Calculated properties

Within SevenNet-0 (machine-learned potential), δ-molybdenum monocarbide is found to have a unit cell volume (8 atoms) of 83.95 Å³.